Computed values

crystal	space group	method	interband contribution to ε<sub>2</sub> at 3 eV	interband contribution to ε<sub>2</sub> at 5 eV
Hf<sub>2</sub>Ni	I4/mcm, #140	DFT-r2SCAN	12	6.4